{"compound": "NaLuS2", "space_group": "R-3m", "method": "r²SCAN+D4", "unit-cell volume (hexagonal axes, Z = 3) [Å³]": 256.4, "volume per atom [Å³]": 21.37}
{"compound": "Ge2AlTaO6", "space_group": "Fm-3m", "method": "PBEsol", "unit-cell volume [Å³]": 448.5, "number of atoms in the cell": 40, "volume per atom [Å³]": 11.21}
{"compound": "Lu2TiO5", "space_group": "#15", "method": "PBEsol", "unit-cell volume (Z = 4) [Å³]": 397.3, "volume per atom [Å³]": 12.41}
{"compound": "SrCN2", "space_group": "#140", "method": "HSEsol", "unit-cell volume (16 atoms) [Å³]": 216.3}
{"compound": "W3MoSe8", "space_group": "P-6m2", "method": "r²SCAN+rVV10", "unit-cell volume (12 atoms) [Å³]": 247.9}
{"compound": "BiGaO3", "space_group": "#6", "method": "r2SCAN", "unit-cell volume (Z = 1) [Å³]": 65.15, "volume per atom [Å³]": 13.03}
{"compound": "Pb2SSe", "space_group": "#25", "method": "SevenNet-0 (machine-learned potential)", "unit-cell volume [Å³]": 114.8, "number of formula units Z": 1}
{"compound": "Y2Au3Si", "space_group": "#166", "method": "r2SCAN", "unit-cell volume (hexagonal axes, 18 atoms) [Å³]": 357.6}
{"compound": "RbHg2GaO4", "space_group": "#86", "method": "r²SCANh", "unit-cell volume [Å³]": 366.6, "number of formula units Z": 2, "volume per atom [Å³]": 22.91}
{"compound": "CaCdBr4", "space_group": "C2/m", "method": "CHGNet 0.3.0+D3(BJ) (machine-learned potential)", "unit-cell volume [Å³]": 375.1, "number of formula units Z": 2, "volume per atom [Å³]": 31.26}
{"compound": "TiTaCu2", "space_group": "Fm-3m", "method": "PET-OMAD-S (machine-learned potential)", "unit-cell volume [Å³]": 228.7, "number of formula units Z": 4, "volume per atom [Å³]": 14.29}
{"compound": "Ba8PtO2", "space_group": "#12", "method": "r²SCAN+rVV10", "unit-cell volume [Å³]": 1078, "number of formula units Z": 2}
{"compound": "MoAl5", "space_group": "#182", "method": "EAM (force field)", "unit-cell volume [Å³]": 204.5, "number of formula units Z": 2}
{"compound": "Nb2B", "space_group": "#140", "method": "PET-OMat-S (machine-learned potential)", "unit-cell volume (Z = 4) [Å³]": 167.1, "volume per atom [Å³]": 13.92}
{"compound": "BaTaS3", "space_group": "#194", "method": "r2SCAN", "unit-cell volume (Z = 2) [Å³]": 236.7, "volume per atom [Å³]": 23.67}
{"compound": "MoGe2", "space_group": "#70", "method": "CHGNet 0.3.0 (machine-learned potential)", "unit-cell volume [Å³]": 370.1, "number of atoms in the cell": 24}
{"compound": "KMoCl6", "space_group": "#148", "method": "vdW-DF", "unit-cell volume (hexagonal axes, 24 atoms) [Å³]": 684.9, "volume per atom [Å³]": 28.54}
{"compound": "Mn2Fe2HfZrSi4", "space_group": "C222", "method": "HSE06", "unit-cell volume [Å³]": 298.7, "number of atoms in the cell": 20}
{"compound": "BaRuAs", "space_group": "#129", "method": "LDA", "unit-cell volume [Å³]": 160.1, "number of atoms in the cell": 6, "volume per atom [Å³]": 26.68}
{"compound": "HfTi2N2", "space_group": "#71", "method": "PET-OMat-S (machine-learned potential)", "unit-cell volume [Å³]": 124.6, "number of formula units Z": 2}
{"compound": "Ga7As5Se2Br2", "space_group": "#44", "method": "r²SCAN+rVV10", "unit-cell volume (32 atoms) [Å³]": 786.9}
{"compound": "In2AlGaSe6", "space_group": "#1", "method": "r²SCAN+D3(BJ)-ATM", "unit-cell volume [Å³]": 271.1, "number of atoms in the cell": 10}
{"compound": "CuAu-ordered InGaSb2", "space_group": "#115", "method": "r2SCAN", "unit-cell volume [Å³]": 127.9, "number of atoms in the cell": 4}
{"compound": "fluorite-type NiSi2", "method": "CHGNet 0.3.0 (machine-learned potential)", "unit-cell volume (12 atoms) [Å³]": 157.1}